Simulation summary

According to r²SCAN+D3(BJ), monoclinic Bi4Se4Br3Cl in No. 8 has an avg. NN distance at the Bi site (6 neighbors) of 2.935 Å.